Calculated properties

AuIn4 [C2/m] | SCAN | unit-cell volume: 243.0 Å³ | number of atoms in the cell: 10